* Pd2BiTe [P-6m2]: PBEsol+DMFT coefficient of the T-linear term in the electronic heat capacity 4.192 mJ/(mol K²)
* Na2MgPdH6 [P4/mmm]: r2SCAN formation energy relative to the convex hull 32 meV/atom, atomization energy per atom 2.47 eV/atom, Fermi-level density of states 0.07 per eV per atom, bare linear specific-heat coefficient γb 1.8 mJ/(mol K²), density 2.97 g/cm³
* Y6P5Se [C2/m]: r2SCAN formation energy relative to the convex hull 0.0 meV/atom, atomization energy per atom 5.64 eV/atom, Fermi-level density of states 0.16 per eV per atom, bare linear specific-heat coefficient γb 4.6 mJ/(mol K²), density 4.60 g/cm³
* Tl3Cu2NiF9 [P-3m1]: r2SCAN+U formation energy relative to the convex hull 33 meV/atom, Fermi-level density of states 0.11 per eV per atom, bare linear specific-heat coefficient γb 3.9 mJ/(mol K²), density 7.85 g/cm³, energy of formation including the spin-orbit interaction -1.935 eV/atom
* Y2FeIr4B4 [Fmmm]: r2SCAN formation energy relative to the convex hull 54 meV/atom, atomization energy per atom 6.72 eV/atom, Fermi-level density of states 0.17 per eV per atom, bare linear specific-heat coefficient γb 4.4 mJ/(mol K²), density 12.01 g/cm³, energy of formation including the spin-orbit interaction -0.699 eV/atom
* Sc3Ni8Sn [P3m1]: r2SCAN formation energy relative to the convex hull 23 meV/atom, atomization energy per atom 4.80 eV/atom, Fermi-level density of states 0.66 per eV per atom, bare linear specific-heat coefficient γb 18.6 mJ/(mol K²), density 7.46 g/cm³, energy of formation including the spin-orbit interaction -0.424 eV/atom
* YNiGa2 [R-3m]: PBEsol+DMFT coefficient of the T-linear term in the electronic heat capacity 4.984 mJ/(mol K²)
* VMnRuAl [P4mm]: r2SCAN formation energy relative to the convex hull 112 meV/atom, atomization energy per atom 4.88 eV/atom, Fermi-level density of states 0.77 per eV per atom, bare linear specific-heat coefficient γb 7.28 mJ/(mol K²), density 7.17 g/cm³
* HfIrAl2 [Cmcm]: r2SCAN formation energy relative to the convex hull 73 meV/atom, atomization energy per atom 6.01 eV/atom, Fermi-level density of states 0.40 per eV per atom, bare linear specific-heat coefficient γb 3.72 mJ/(mol K²), density 10.52 g/cm³, energy of formation including the spin-orbit interaction -0.838 eV/atom
* Tl5Cd2Cl12 [C2/m]: r2SCAN+rVV10 formation energy relative to the convex hull 64 meV/atom, atomization energy per atom 2.75 eV/atom, Fermi-level density of states 0.36 per eV per atom, bare linear specific-heat coefficient γb 16.1 mJ/(mol K²), density 5.25 g/cm³, energy of formation including the spin-orbit interaction -1.120 eV/atom
* Ti2VSi2Ge [Cmmm]: PBEsol+DMFT coefficient of the T-linear term in the electronic heat capacity 9.570 mJ/(mol K²)
* TiTaO4 [P2/c]: PBEsol+DMFT coefficient of the T-linear term in the electronic heat capacity 42.420 mJ/(mol K²)
* Sc2RuPt [P4/mmm], (100)-plane biaxial strain: +2%: PBEsol+DMFT coefficient of the T-linear term in the electronic heat capacity 1.892 mJ/(mol K²)
* MoCrIr2 [I4/mmm]: r2SCAN formation energy relative to the convex hull 60 meV/atom, atomization energy per atom 6.08 eV/atom, Fermi-level density of states 0.74 per eV per atom, bare linear specific-heat coefficient γb 7.00 mJ/(mol K²), density 15.62 g/cm³, energy of formation including the spin-orbit interaction -0.234 eV/atom
* MnInAlTe4 [I-4]: r2SCAN+rVV10 S_vib(50 K) 56.7 J/(mol K), S_vib(100 K) 128.1 J/(mol K), S_vib(200 K) 227.5 J/(mol K), S_vib(298 K) 292.6 J/(mol K), S_vib(600 K) 411.6 J/(mol K), S_vib(1000 K) 499.8 J/(mol K)
* CoNi2 [Immm]: PBEsol+DMFT coefficient of the T-linear term in the electronic heat capacity 73.98 mJ/(mol K²)